Simulation summary

| compound | symmetry | method | result |
|---|---|---|---|
| PtThF6 | I4_1/a, no. 88 | r2SCAN+rVV10 | unit-cell volume 493.4 Å³; number of atoms in the cell 32 |
| C15H16O2S2 | P-1, no. 2 | r2SCAN+rVV10 | volume of the unit cell (70 atoms) 662.2 Å³; volume per atom 9.460 Å³ |
| YAlO3 | P3m1, no. 156 | GGA-PBEsol | cell volume V 59.34 Å³; number of formula units Z 1 |
| TbNb6Sn6 | P6/mmm, no. 191 | r²SCAN | conventional cell volume (13 atoms) 278.1 Å³; volume per atom 21.39 Å³ |